r2SCAN+rVV10 predicts that Hf4ON (space group P21/c) has a total spin moment per formula unit of 0.00 μB.
r2SCAN+U predicts that V4Zn2O9 (space group P-1, #2) has a magnetic moment of 6.0 μB per formula unit.